formula & space group & method & energy of formation [eV/atom] \\
\hline
Hf$_{2}$Ni & #62 & r2SCAN meta-GGA & -0.3 \\